hcp Tl(0001) on top of orthorhombic InS(101) by r2SCAN+rVV10 (remark: this method failed a lab check: work of separation) -> work of separation per unit area 0.632 J m⁻²
4H-SiC, C vacancy defect, Wyckoff site 2a, x = 0, y = 0, z = 0.19 by DD-RSH-CAM (remark: further charges may be stable) -> full width at half maximum of the emission band at 300 K for hole capture at charge +1 0.49 eV